Within rVV10, InSe (Cm) is found to have a unit cell volume (8 atoms) of 245.2 Å³. Within r²SCAN, NaLi3S2 (P-3m1) is found to have a volume of the conventional unit cell of 94.92 Å³ and a number of atoms in the cell of 6. ZrSnSi2O8 (I-4) was studied in MS-B86bl, where its unit cell volume equals 240.2 Å³ and its number of formula units Z equals 2. Within MACE-MPA-0 (machine-learned potential), WIrTiAl (F-43m) is found to have a volume of the unit cell of 241.3 Å³, a number of atoms in the cell of 16 and a volume per atom of 15.08 Å³.